DFT results

Task: estimate the r2SCAN meta-GGA result for MgAuF5 (P-1).
Answer: Fröhlich coupling constant α for electrons 7.48, Frohlich coupling strength for holes 6.66 and average longitudinal optical (LO) phonon energy 53 meV

Q: What does r2SCAN meta-GGA give for YS2 (C2/m)?
A: The Fröhlich coupling constant α for electrons is 1.01, the electron polaron binding energy is 39 meV, the m*_pol (electron) is 0.55 m0, the Frohlich coupling strength for holes is 1.50, the h⁺ polaron binding energy is 59 meV and the hole-polaron mass m_pol is 1.4 m0.